{"formula": "orthorhombic CsErCdTe3", "sg": "#63", "experiment": "density = 6.016 g/cm³ (orthorhombic, calculated from X-ray cell)", "xc": "r2SCAN+rVV10", "shear modulus μ [GPa]": 15.1, "Young modulus [GPa]": 37.0, "transverse contraction ratio": 0.23, "ρ [g/cm³]": 6.04, "bulk modulus (K) [GPa]": 21.2, "elastic anisotropy index Aᵁ": 0.87}
{"formula": "otavite (CdCO3)", "sg": "R-3c", "experiment": "density = 5.03 g/cm³ (otavite), bulk modulus = 97 GPa", "xc": "r²SCAN", "shear modulus μ [GPa]": 36.0, "Young modulus [GPa]": 97.0, "transverse contraction ratio": 0.35, "ρ [g/cm³]": 4.98, "bulk modulus (K) [GPa]": 99.8, "elastic anisotropy index Aᵁ": 1.1}
{"formula": "orthorhombic YRuB2", "sg": "#62", "xc": "r²SCAN", "shear modulus μ [GPa]": 115, "Young modulus [GPa]": 288}
{"formula": "tetragonal CaIr2Sb2", "sg": "#129", "xc": "r²SCAN", "shear modulus μ [GPa]": 31.5, "Young modulus [GPa]": 87.2, "transverse contraction ratio": 0.39, "ρ [g/cm³]": 10.4, "bulk modulus (K) [GPa]": 126, "elastic anisotropy index Aᵁ": 0.10}
{"formula": "cubic Laves phase CaNi2", "xc": "r²SCAN", "shear modulus μ [GPa]": 44.4, "Young modulus [GPa]": 116, "transverse contraction ratio": 0.31, "ρ [g/cm³]": 5.80, "bulk modulus (K) [GPa]": 100, "elastic anisotropy index Aᵁ": 0.16}
{"formula": "orthorhombic Ba3Ca3Ag4", "sg": "#38", "xc": "r²SCAN", "shear modulus μ [GPa]": 9.9, "Young modulus [GPa]": 26.2, "transverse contraction ratio": 0.32, "ρ [g/cm³]": 4.60, "bulk modulus (K) [GPa]": 24.2, "elastic anisotropy index Aᵁ": 1.2}
{"formula": "tetragonal TbS2", "sg": "#129", "xc": "r2SCAN+rVV10", "shear modulus μ [GPa]": 51, "Young modulus [GPa]": 131}
{"formula": "monoclinic Nb2Mo2O11", "sg": "#8", "xc": "r²SCAN", "shear modulus μ [GPa]": 56, "Young modulus [GPa]": 148}
{"formula": "orthorhombic Ba3Sr4Sn4", "sg": "#71", "xc": "r²SCAN", "shear modulus μ [GPa]": 15.4, "Young modulus [GPa]": 38.6, "transverse contraction ratio": 0.25, "ρ [g/cm³]": 4.57, "bulk modulus (K) [GPa]": 25.8, "elastic anisotropy index Aᵁ": 0.73}
{"formula": "triclinic CuCrO4", "sg": "#2", "xc": "r2SCAN+U+rVV10", "shear modulus μ [GPa]": 33, "Young modulus [GPa]": 86}
{"formula": "cubic RbTcN2", "sg": "#227", "xc": "r²SCAN", "shear modulus μ [GPa]": 20, "Young modulus [GPa]": 57}
{"formula": "ZnTe2O5", "sg": "Pbcn", "xc": "r²SCAN", "shear modulus μ [GPa]": 32.1, "Young modulus [GPa]": 83.6, "transverse contraction ratio": 0.30, "ρ [g/cm³]": 5.68, "bulk modulus (K) [GPa]": 70.8, "elastic anisotropy index Aᵁ": 0.26}
{"formula": "monoclinic SnPO4", "sg": "#14", "xc": "r²SCAN", "shear modulus μ [GPa]": 42.2, "Young modulus [GPa]": 100, "transverse contraction ratio": 0.19, "ρ [g/cm³]": 4.40, "bulk modulus (K) [GPa]": 45.9, "elastic anisotropy index Aᵁ": 0.93}
{"formula": "cubic Hf3Al3N", "sg": "#227", "xc": "r²SCAN", "shear modulus μ [GPa]": 100, "Young modulus [GPa]": 246}
{"formula": "orthorhombic LaYGa", "sg": "#62", "xc": "r²SCAN", "shear modulus μ [GPa]": 22.3, "Young modulus [GPa]": 58.5, "transverse contraction ratio": 0.31, "ρ [g/cm³]": 5.66, "bulk modulus (K) [GPa]": 50.7, "elastic anisotropy index Aᵁ": 0.69}
{"formula": "trigonal AgSbTeO6", "sg": "#163", "xc": "r²SCAN", "shear modulus μ [GPa]": 28.4, "Young modulus [GPa]": 76.6, "transverse contraction ratio": 0.35, "ρ [g/cm³]": 6.06, "bulk modulus (K) [GPa]": 61.7, "elastic anisotropy index Aᵁ": 4.8}
{"formula": "tetragonal Hf3VRu4", "sg": "#123", "xc": "r²SCAN", "shear modulus μ [GPa]": 103, "Young modulus [GPa]": 267, "transverse contraction ratio": 0.29, "ρ [g/cm³]": 12.8, "bulk modulus (K) [GPa]": 215, "elastic anisotropy index Aᵁ": 0.26}
{"formula": "tetragonal KBa4Bi3O", "sg": "#140", "xc": "r²SCAN", "shear modulus μ [GPa]": 17, "Young modulus [GPa]": 42}
{"formula": "tetragonal Cd2AsI", "sg": "#122", "xc": "r2SCAN+rVV10", "shear modulus μ [GPa]": 10, "Young modulus [GPa]": 27}
{"formula": "CuAlSe2", "sg": "P42/m", "experiment": "CuAlSe2 (chalcopyrite, I-42d): density = 4.7 g/cm³, bulk modulus = 84 GPa", "xc": "r2SCAN+rVV10", "shear modulus μ [GPa]": 8.3, "Young modulus [GPa]": 21.5, "transverse contraction ratio": 0.30, "ρ [g/cm³]": 4.13, "bulk modulus (K) [GPa]": 17.3, "elastic anisotropy index Aᵁ": 3.0}
{"formula": "tetragonal In2AsP", "sg": "#115", "xc": "r2SCAN+rVV10", "shear modulus μ [GPa]": 31, "Young modulus [GPa]": 80}
{"formula": "orthorhombic Rb4Mg3H10", "sg": "#64", "xc": "r²SCAN", "shear modulus μ [GPa]": 16.2, "Young modulus [GPa]": 39.2, "transverse contraction ratio": 0.21, "ρ [g/cm³]": 2.49, "bulk modulus (K) [GPa]": 22.3, "elastic anisotropy index Aᵁ": 0.06}
{"formula": "tetragonal SrPdAl", "sg": "#129", "xc": "r²SCAN", "shear modulus μ [GPa]": 13.5, "Young modulus [GPa]": 35.9, "transverse contraction ratio": 0.33, "ρ [g/cm³]": 5.02, "bulk modulus (K) [GPa]": 30.6, "elastic anisotropy index Aᵁ": 3.2}
{"formula": "orthorhombic ZrMoSi", "sg": "#62", "xc": "r²SCAN", "shear modulus μ [GPa]": 107, "Young modulus [GPa]": 270, "transverse contraction ratio": 0.26, "ρ [g/cm³]": 7.07, "bulk modulus (K) [GPa]": 187, "elastic anisotropy index Aᵁ": 0.47}
{"formula": "monoclinic Ta4MoS10", "sg": "#8", "xc": "r2SCAN+rVV10", "shear modulus μ [GPa]": 35.0, "Young modulus [GPa]": 86.6, "transverse contraction ratio": 0.24, "ρ [g/cm³]": 6.56, "bulk modulus (K) [GPa]": 39.6, "elastic anisotropy index Aᵁ": 6.0}
{"formula": "SiC2N6H12F6", "sg": "C2/m", "xc": "r2SCAN+D4", "shear modulus μ [GPa]": 7, "Young modulus [GPa]": 19}
{"formula": "CdBe2Se3", "sg": "Cmc21", "xc": "r2SCAN+rVV10", "shear modulus μ [GPa]": 36, "Young modulus [GPa]": 92}
{"formula": "rhombohedral MgNbO3", "sg": "#161", "xc": "r²SCAN", "shear modulus μ [GPa]": 85, "Young modulus [GPa]": 222}
{"formula": "triclinic NiVF6", "sg": "#2", "xc": "r2SCAN+U", "shear modulus μ [GPa]": 35.2, "Young modulus [GPa]": 76.9, "transverse contraction ratio": 0.09, "ρ [g/cm³]": 3.87, "bulk modulus (K) [GPa]": 26.7, "elastic anisotropy index Aᵁ": 2.8}
{"formula": "tetragonal BaPtZnSn2", "sg": "#129", "xc": "r²SCAN", "shear modulus μ [GPa]": 29.3, "Young modulus [GPa]": 76.9, "transverse contraction ratio": 0.31, "ρ [g/cm³]": 8.49, "bulk modulus (K) [GPa]": 68.4, "elastic anisotropy index Aᵁ": 0.15}
{"formula": "Ir4Zn2GaAl", "sg": "P4/mmm", "xc": "r²SCAN", "shear modulus μ [GPa]": 116, "Young modulus [GPa]": 301}
{"formula": "hexagonal Sr2AgAuP2", "sg": "#187", "xc": "r²SCAN", "shear modulus μ [GPa]": 40.7, "Young modulus [GPa]": 101, "transverse contraction ratio": 0.25, "ρ [g/cm³]": 6.46, "bulk modulus (K) [GPa]": 63.3, "elastic anisotropy index Aᵁ": 0.32}